Simulation summary

Crystal & Symmetry & Method & Result \\
\hline
trigonal AlBNP & P3m1, No. 156 & rev-vdW-DF2 & conventional cell volume (Z = 2) 97.97 Å³ \\
TlInCuCl2Br2 & Cmcm & PET-MAD-S 1.6 (machine-learned potential) & cell volume (28 atoms) 742.5 Å³; volume per atom 26.52 Å³ \\
cubic magnesium lutetium nitride (MgLu3N) & Pm-3m, No. 221 & PBEsol & unit cell volume (Z = 1) 102.6 Å³ \\
rhombohedral lead zinc tungstate & R3, No. 146 & r²SCAN+rVV10 & cell volume (hexagonal axes) 383.4 Å³; number of formula units Z 3 \\
monoclinic Pb2CdSSe2 & C2, No. 5 & PET-OMAD-S (machine-learned potential) & unit cell volume (12 atoms) 304.4 Å³ \\
monoclinic barium rhodium selenide (Ba3RhSe5) & P21/c, No. 14 & r2SCAN & unit cell volume 2251 Å³; number of atoms in the cell 72; volume per atom 31.27 Å³ \\
tetragonal ordered In0.5Al0.5S & I4/mcm, No. 140 & r²SCAN+rVV10 & unit cell volume 357.4 Å³; number of atoms in the cell 16 \\
hexagonal GeMn4O7 & P63, No. 173 & PBE+U & cell volume 290.9 Å³; number of atoms in the cell 24; volume per atom 12.12 Å³ \\
orthorhombic lithium palladium copper hydride (LiPd2CuH2) & Cmmm, No. 65 & r²SCAN+rVV10 & unit-cell volume (12 atoms) 117.0 Å³ \\
orthorhombic zinc cadmium telluride (ZnCdTe2) & Fdd2, No. 43 & Stillinger-Weber (force field) & conventional cell volume 994.0 Å³; number of formula units Z 8 \\
triclinic gallium aluminum oxide (Ga3AlO6) & P-1, No. 2 & r²SCAN+rVV10 & cell volume V 201.8 Å³; number of formula units Z 2 \\
orthorhombic intermetallic TiIr & Cmcm, No. 63 & r2SCAN & conventional cell volume (Z = 8) 244.6 Å³; volume per atom 15.29 Å³ \\
monoclinic HfSeTe & P21/m, No. 11 & rev-vdW-DF2 & unit cell volume 168.0 Å³; number of atoms in the cell 6 \\
tetragonal indium gallium phosphide (In3GaP4) & I-42m, No. 121 & HSE06 & conventional cell volume 388.1 Å³; number of formula units Z 2; volume per atom 24.26 Å³ \\
A-type yttrium oxide & P-3m1, No. 164 & LDA+U & cell volume V (Z = 1) 64.52 Å³ \\
monoclinic magnesium niobium oxide (Mg5NbO6) & C2/m, No. 12 & r2SCAN & unit cell volume (24 atoms) 233.7 Å³; volume per atom 9.739 Å³ \\